First-principles data

* LiHoP$_4$O$_{12}$ in C2/c: r2SCAN meta-GGA m*$_{DOS}$ (electrons) 0.53 m0, 300 K effective density of conduction-band states N$_C$ 9.6e+18 per cm³, energy separation between the two lowest conduction bands 0.71 eV, m$_h$* 19 m0, effective hole mass for density of states calculations 14 m0, valence-band effective DOS at 300 K 1.4e+21 per cm³
* La-Pd-Al-Sn compound La$_2$Pd$_3$Al$_4$Sn in P-4m2: r2SCAN meta-GGA worst-axis resistivity scaling figure of merit ρ$_0$ × λ 40.2 ×10⁻¹⁶ Ω m²
* stannite Cu$_2$HgGeS$_4$, electron carriers: r²SCAN with spin–orbit coupling (remark: The undoped crystal's own electrons and holes change the coefficient by 10 μV/K or more up to 10¹⁸ per cm³ at 600 K and up to 10¹⁹ at 900 K, and the second set's often at heavier doping and lower temperature too. Those values hang on the gap, and on giving electrons and holes the same relaxation time. r2SCAN usually makes a gap too narrow. HSE06 gives these bands a gap of 1.09 eV) maximum power factor per unit relaxation time (PF/τ) at 300 K 1.8 ×10¹⁰ W/(m K² s), maximum power factor per unit relaxation time (PF/τ) at 600 K 7.8 ×10¹⁰ W/(m K² s), maximum power factor per unit relaxation time (PF/τ) at 900 K 18 ×10¹⁰ W/(m K² s)
* AcInSe2 in P21/m: DFT-LDA calculated energy band gap 1.38 eV
* NaLiSiAs$_2$ in C2/m: r2SCAN meta-GGA calculated direct gap E$_g$^dir 0.42 eV
* ScIr$_2$/N-terminated diamond(111) interface: r2SCAN meta-GGA specific interfacial energy 4.84 J/m^2
* FrAsBrF$_3$ in C2/m: r2SCAN meta-GGA V$_{zz}$(Br) -6.63 ×10²¹ V/m², EFG asymmetry parameter η at the Br site 0.01, magnitude of the Br quadrupole coupling constant 49.5 MHz, highest Br NQR frequency 24.7 MHz
* barium niobium oxide (BaNb$_2$O$_6$) in Pbam, (120)-oriented surface, half a plane of BaO$_2$ termination above O: r2SCAN meta-GGA E − E$_{VBM}$ of occupied surface states 0.22 eV, tensile surface stress τ averaged over in-plane directions 1.2 N/m
* NbMo$_2$Se$_4$Te$_2$, neutral tellurium vacancy in a sheet, 27 atoms/cell: r2SCAN meta-GGA average DOS within approximately ±0.4 eV of the Fermi level 0.447 states/eV per atom
* zinc tantalum oxide (ZnTa$_2$O$_6$) in P4$_2$/mnm: r2SCAN meta-GGA m$_h$* (Fröhlich model) 2.0 m0, m$_e$* (Fröhlich model) 2.6 m0
* Zr2NiGe in P21/m: r2SCAN meta-GGA single-crystal elastic constant C46 -5.1 GPa
* Sb3Hf on amorphous ZrO2: r2SCAN meta-GGA (remark: a learned potential made the glass; this method failed a lab check: effective work function on HfO₂) eWF 4.16 eV
* Ni12GaAs3 in P4/mmm: r2SCAN meta-GGA 3d orbital population per Ni atom (occupied states) 8.9, occupied Ni 3d band centre relative to E$_F$ -2.12 eV, 4s orbital population per Ga atom (occupied states) 1.3, occupied Ga 4s band centre relative to E$_F$ -7.72 eV, 4p orbital population per Ga atom (occupied states) 2.5, occupied Ga 4p band centre relative to E$_F$ -4.45 eV
* Mg-Zr-Al compound MgZr$_2$Al$_3$ in R-3m: r2SCAN meta-GGA 4d-projected local density of states at the Fermi level per eV per zirconium atom 1.10, 3p-projected local density of states at the Fermi level per eV per aluminum atom 0.092
* Fe$_4$STe$_3$ in P4mm, +3% biaxial strain parallel to (001): rev-vdW-DF2 average DOS within approximately ±0.2 eV of the Fermi level 0.785 states/eV per atom, spin polarization near the Fermi level 9.05 %, maximum local spin moment 1.906 μB, MAE (positive for easy axis) 0.066 meV/atom, magnetocrystalline anisotropy energy per unit volume (positive values favor an easy axis) 0.509 MJ/m³, μ$_{orb}$ of the most magnetic element 0.046 μB
* sodium palladium platinum oxide (NaPdPtO$_4$) in Imma: r²SCAN shifted to the HSE06 gap calculated absorption onset relative to the band gap 0.24 eV, E$_{onset}$ (direct absorption, α = 10/μm) 2.33 eV, α at 589 nm (direct transitions only) 0.00 per μm, ideal solar conversion efficiency of a 0.5 micron thick PV cell without phonon-assisted absorption 14.8 %
* Ba$_8$Sr$_7$NdBi$_8$In$_8$O$_{48}$ in P1: DFT (PBEsol) rigidity modulus 58 GPa, modulus of elasticity 150 GPa
* barium nickel bismuth oxide (Ba$_4$NiBiO$_8$) in Cmmm, +1.5% uniaxial deformation along [001]: r2SCAN meta-GGA atomic volume 16.1 Å3/atom
* Ti-V-Sn compound Ti$_3$V$_3$Sn$_2$ in R32: r2SCAN meta-GGA crystallographic density D$_x$ 6.55 g/cm3
* chromium boride (Cr$_2$B) in C2/m: r2SCAN meta-GGA single-crystal elastic constant C44 248 GPa, single-crystal elastic constant C55 186 GPa, single-crystal elastic constant C66 148 GPa, single-crystal elastic constant C15 -1.6 GPa, single-crystal elastic constant C25 -12.5 GPa, single-crystal elastic constant C35 22.2 GPa
* ZnInAsTe in R3m: HSE06 with spin–orbit coupling 600 K intrinsic carrier concentration 2.9e+15 per cm³, 900 K intrinsic carrier concentration 8.2e+16 per cm³
* strontium lanthanum tungsten oxide (Sr$_2$LaWO$_6$) in P-1: r²SCAN+U hole effective mass m$_h$* at 4° to the [1−11] axis 6.1 m0, hole effective mass m$_h$* at 8° to the [1−1−1] axis 10 m0, hole effective mass m$_h$* at 9° to the [110] axis 41 m0
* La$_6$PtP$_2$Se$_3$ in C2/m: r²SCAN+rVV10 logarithmic derivative of the magnetic moment with respect to volume 6.78, bulk modulus −V(∂P/∂V) 73.1 GPa
* 1T-SnS$_2$, phosphorus-on-sulfur substitution: r²SCAN+rVV10 with HSE06 band edges (remark: further charges may be stable) zero-phonon transition energy for hole capture by the q = -1 defect 1.18 eV, lattice reorganization energy λ (h⁺ capture, initial q = -1) 0.38 eV, mean phonon energy E$_{ph}$ for capture of a hole by the -1 charge state 23 meV, Huang–Rhys factor (lower bound) for hole capture in the -1 charge state 16.2, ΔE$_b$ (classical, nonradiative hole capture, q = -1) 0.42 eV, luminescence peak if a centre of charge -1 captures a hole radiatively 0.80 eV
* SrBi$_3$Fe$_3$TiO$_{12}$ in R3: r²SCAN+U rigidity modulus 52.6 GPa, modulus of elasticity 137 GPa, Poisson's ratio (μ) 0.30, crystallographic density D$_x$ 7.49 g/cm3, bulk modulus −V(∂P/∂V) 112 GPa, universal anisotropy index (5G_V/G$_R$ + K$_V$/K$_R$ − 6) 1.5
* Sr-Pb compound Sr$_2$Pb in Pnma: r²SCAN with spin–orbit coupling (remark: The undoped crystal's own electrons and holes change the coefficient by 10 μV/K or more up to 10¹⁹ per cm³ at 600 K and up to 10²⁰ at 900 K, and the second set's often at heavier doping and lower temperature too. Those values, of which some even have their sign reversed, hang on the gap, and on giving electrons and holes the same relaxation time. r2SCAN usually makes a gap too narrow. HSE06 gives these bands a gap of 0.12 eV) S$_a$ (undoped, 600 K) 54 uV/K, thermoelectric power of the undoped crystal parallel to the b axis at 300 K -501 uV/K, thermoelectric power of the undoped crystal parallel to the b axis at 600 K -354 uV/K, thermoelectric power of the undoped crystal parallel to the b axis at 900 K -283 uV/K
* Ba-Ag-Ga compound BaAg$_3$Ga in Fmm2: r2SCAN meta-GGA V$_{zz}$(Ba) -2.64 ×10²¹ V/m², EFG asymmetry parameter η at the Ba site 0.14, magnitude of the Ba quadrupole coupling constant 15.0 MHz, highest Ba NQR frequency 7.54 MHz, V$_{zz}$(Ga) 1.11 ×10²¹ V/m², EFG asymmetry parameter η at the Ga site 0.14
* SrZrSe3 in Pnma: Boltzmann equation in r²SCAN+rVV10 off-diagonal share of the lattice thermal conductivity at 300 K from r2SCAN Boltzmann transport 13.00 %, κ$_{ph}$ anisotropy ratio (max/min, 300 K, r2SCAN-BTE) 2.97, lattice thermal conductivity along the least conductive direction at 300 K (BTE, r2SCAN) 1.01 W/m·K, mean phonon Γ/ω at 300 K (r2SCAN BTE) 2.20 %, r2SCAN BTE lattice thermal conductivity at 300 K, averaged over x, y and z 1.73 W/m·K
* Y-Ga-Sn compound YGaSn$_2$ in I4/mmm: r2SCAN meta-GGA worst-axis resistivity scaling figure of merit ρ$_0$ × λ 18.9 ×10⁻¹⁶ Ω m²
* VW7 in P4/mmm: r2SCAN meta-GGA single-crystal elastic constant C11 494 GPa, single-crystal elastic constant C12 223 GPa, single-crystal elastic constant C13 195 GPa, single-crystal elastic constant C33 528 GPa, single-crystal elastic constant C44 132 GPa, single-crystal elastic constant C66 167 GPa
* Sb$_2$O$_3$ in Pccn, magnesium-on-antimony substitution, Δμ at the growth limit of lowest defect ΔH$_f$: r²SCAN with HSE06 band edges (remark: further charges may be stable) E$_{form}$ at the VBM (q = 0) 2.44 eV, E$_{form}$ at the VBM (q = -1) 2.83 eV
* silver gold germanide (Ag$_5$Au$_6$Ge) in Immm: r2SCAN meta-GGA distance between the nearest silver and gold atoms 2.87 Å, distance between the nearest gold and germanium atoms 2.87 Å, nearest-neighbour Ag–Ag distance 2.90 Å